Computed values

compound, space group, method, distance between the nearest gallium and oxygen atoms [angstrom], distance between the nearest hafnium and oxygen atoms [angstrom], distance between the nearest bismuth and oxygen atoms [angstrom]
BiGaHfO5, C2/c, r²SCAN, 1.83, 2.04, 2.23